| Compound | Symmetry | Theory | Result |
|---|---|---|---|
| Ba2ScPuO6 | P-1, triclinic | r2SCAN meta-GGA | size of the spin moment per plutonium atom with spin-orbit interaction included 2.53 μB |
| CsPuHBr6 | P1, triclinic | r2SCAN+U | size of the spin moment per plutonium atom with spin-orbit interaction included 3.80 μB |
| K3ZrIr2O9 | P6_3/mmc, hexagonal | r2SCAN meta-GGA | size of the spin moment per iridium atom with spin-orbit interaction included 0.68 μB |
| HfNbTe4 | C2/m, monoclinic | r2SCAN+rVV10 | size of the spin moment per niobium atom with spin-orbit interaction included 0.50 μB; total spin magnetization with SOC 0.67 μB per formula unit |
| LiReCl6 | C2/m, monoclinic | r2SCAN+rVV10 | size of the spin moment per rhenium atom with spin-orbit interaction included 1.15 μB |
| CaAg2PuCl8 | P2/m, monoclinic | r2SCAN+U | size of the spin moment per plutonium atom with spin-orbit interaction included 3.85 μB |
| Sc4Ni2PtZn | R-3m, rhombohedral | r2SCAN meta-GGA | size of the spin moment per nickel atom with spin-orbit interaction included 0.36 μB |
| La2MnPt9 | P4/mmm, tetragonal | r2SCAN meta-GGA | size of the spin moment per manganese atom with spin-orbit interaction included 4.19 μB |
| CaMnIrP2 | I-4m2, tetragonal | r2SCAN meta-GGA | size of the spin moment per manganese atom with spin-orbit interaction included 3.22 μB |
| EuAu2 | Imma, orthorhombic | r2SCAN meta-GGA | size of the spin moment per europium atom with spin-orbit interaction included 6.78 μB; total spin magnetization with SOC 6.99 μB per formula unit |
| Ti2CrMnIr2Al2 | P-4m2, tetragonal | r2SCAN meta-GGA | size of the spin moment per chromium atom with spin-orbit interaction included 3.11 μB |
| HfFeRhAl | F-43m, cubic | r2SCAN meta-GGA | size of the spin moment per iron atom with spin-orbit interaction included 0.73 μB |
| CoSn3(PO4)4 | Pm, monoclinic | r2SCAN+U | size of the spin moment per cobalt atom with spin-orbit interaction included 2.62 μB |
| CaBi2RhO6 | P2_1/c, monoclinic | r2SCAN meta-GGA | size of the spin moment per rhodium atom with spin-orbit interaction included 0.42 μB; total spin magnetization with SOC 0.96 μB per formula unit |
| Fr2PaI6 | Fm-3m, cubic | r2SCAN+rVV10 | size of the spin moment per protactinium atom with spin-orbit interaction included 0.95 μB |
| Rb2KNpCl6 | P2_1/c, monoclinic | r2SCAN+rVV10 | size of the spin moment per neptunium atom with spin-orbit interaction included 3.55 μB; total spin magnetization with SOC 3.88 μB per formula unit |
| Cr2SnTeO8 | Cmmm, orthorhombic | r2SCAN+U | size of the spin moment per chromium atom with spin-orbit interaction included 2.42 μB |
| Hf3TiZn2 | P4/mmm | r2SCAN meta-GGA | size of the spin moment per titanium atom with spin-orbit interaction included 1.19 μB |
| BiMnSbO6 | P-31c | r2SCAN+U | size of the spin moment per manganese atom with spin-orbit interaction included 2.63 μB |
| MnRuIrAl | F-43m, cubic | r2SCAN meta-GGA | size of the spin moment per manganese atom with spin-orbit interaction included 3.43 μB |
| Li4Y3PuTe8 | R-3m, rhombohedral | r2SCAN+rVV10 | size of the spin moment per plutonium atom with spin-orbit interaction included 4.77 μB; total spin magnetization with SOC 4.87 μB per formula unit |
| TaMn8Ru3 | P3m1, trigonal | r2SCAN meta-GGA | size of the spin moment per tantalum atom with spin-orbit interaction included 0.19 μB; size of the spin moment per ruthenium atom with spin-orbit interaction included 0.11 μB |
| Bi2AuPuO8 | P-1, triclinic | r2SCAN meta-GGA | size of the spin moment per plutonium atom with spin-orbit interaction included 0.91 μB; total spin magnetization with SOC 0.94 μB per formula unit |
| EuPdTeO6 | P312 | r2SCAN meta-GGA | size of the spin moment per europium atom with spin-orbit interaction included 6.26 μB; size of the spin moment per palladium atom with spin-orbit interaction included 0.35 μB; total spin magnetization with SOC 6.98 μB per formula unit |
| CrNi6Pt2 | C2/m, monoclinic | r2SCAN meta-GGA | size of the spin moment per chromium atom with spin-orbit interaction included 2.64 μB; size of the spin moment per platinum atom with spin-orbit interaction included 0.20 μB; total spin magnetization with SOC 7.47 μB per formula unit |
| Tl3Ce3HfS8 | R-3m, rhombohedral | r2SCAN+rVV10 | size of the spin moment per cerium atom with spin-orbit interaction included 0.97 μB |
| MnPd6Au3 | Pbam, orthorhombic | r2SCAN meta-GGA | size of the spin moment per manganese atom with spin-orbit interaction included 4.19 μB |
| W3Mo4Cr | P4/mmm, tetragonal | r2SCAN meta-GGA | size of the spin moment per chromium atom with spin-orbit interaction included 0.69 μB; total spin magnetization with SOC 0.21 μB per formula unit |
| RaYCuCoO5 | P4/nmm, tetragonal | r2SCAN+U | size of the spin moment per copper atom with spin-orbit interaction included 0.59 μB; size of the spin moment per cobalt atom with spin-orbit interaction included 2.71 μB |
| RbLi2CeI6 | R3, rhombohedral | r2SCAN+U | size of the spin moment per cerium atom with spin-orbit interaction included 1.02 μB; total spin magnetization with SOC 0.99 μB per formula unit |
| Na4MgNp3N8 | R-3m, rhombohedral | r2SCAN meta-GGA | size of the spin moment per neptunium atom with spin-orbit interaction included 1.00 μB; total spin magnetization with SOC 0.92 μB per formula unit |
| La5Co2Te | I4/mcm, tetragonal | r2SCAN meta-GGA | size of the spin moment per cobalt atom with spin-orbit interaction included 0.77 μB; total spin magnetization with SOC 0.15 μB per formula unit |